Computed values

Within r²SCAN, the 119Sn Mössbauer spectrum of Mn1 Nb1 Ru1 Sn1 in F-43m, No. 216 is found to have an isomeric shift of Sn referred to CaSnO3 or SnO2 of 1.21 mm/s, a Sn quadrupole splitting of 0.01 mm/s, a Vzz(Sn) of -0.16 ×10²¹ V/m² and a tin electric field gradient (EFG) asymmetry parameter of 0.00.

The 119Sn Mössbauer spectrum of Au6 Ga1 Sn1 Sr2 in Pmmn, No. 59 was studied in r²SCAN, where its isomeric shift of Sn referred to CaSnO3 or SnO2 equals 1.82 mm/s, its Sn quadrupole splitting equals -0.75 mm/s, its Vzz(Sn) equals 8.02 ×10²¹ V/m² and its tin electric field gradient (EFG) asymmetry parameter equals 0.93.